1. trigonal La6NiGe2S14 (P3): r2SCAN average Bader charge of La 1.95 e, average Bader charge of Ni 0.84 e, average Bader charge of Ge 1.44 e, average Bader charge of S -1.10 e
2. monoclinic C16H14Cu2I2N4S2 (P2_1/c): r²SCAN+rVV10 average Bader charge of Cu 0.49 e, average Bader charge of C 0.24 e, average Bader charge of N -1.29 e, average Bader charge of H 0.08 e, average Bader charge of S 0.11 e, average Bader charge of I -0.46 e
3. orthorhombic BaMgGe2 (Pnma): r2SCAN average Bader charge of Ba 1.18 e, average Bader charge of Mg 1.50 e, average Bader charge of Ge -1.34 e
4. Nb2S3 (P21/m): r2SCAN average Bader charge of Nb 1.54 e, average Bader charge of S -1.03 e
5. hexagonal Mg5Ga2Al (P6_3/mmc): r2SCAN average Bader charge of Mg 1.41 e, average Bader charge of Ga -2.66 e, average Bader charge of Al -1.73 e
6. orthorhombic TaVB4 (Immm): r2SCAN average Bader charge of Ta 1.60 e, average Bader charge of V 1.27 e, average Bader charge of B -0.72 e
7. monoclinic AgInW2O8 (P2/c): r2SCAN average Bader charge of Ag 0.83 e, average Bader charge of In 2.05 e, average Bader charge of W 3.08 e, average Bader charge of O -1.13 e
8. rhombohedral CmAlH6 (R-3m): r2SCAN average Bader charge of Cm 1.85 e, average Bader charge of Al 2.36 e, average Bader charge of H -0.70 e
9. NbVW (Cmme): r2SCAN average Bader charge of Nb 0.22 e, average Bader charge of V 0.33 e, average Bader charge of W -0.55 e
10. rhombohedral YPd4CuSn2 (R-3m): r2SCAN average Bader charge of Y 1.75 e, average Bader charge of Pd -0.69 e, average Bader charge of Cu 0.24 e, average Bader charge of Sn 0.38 e
11. Sc4NiCu2Ag (R-3m): r2SCAN average Bader charge of Sc 1.50 e, average Bader charge of Ni -1.80 e, average Bader charge of Cu -1.36 e, average Bader charge of Ag -1.48 e
12. hexagonal HfZrAl (P6_3/mmc): r2SCAN average Bader charge of Hf 0.43 e, average Bader charge of Zr 0.73 e, average Bader charge of Al -1.16 e